crystal; symmetry; functional; calculated min. direct gap [eV]
CoSO4; Pnma; r2SCAN+U+rVV10; 3.80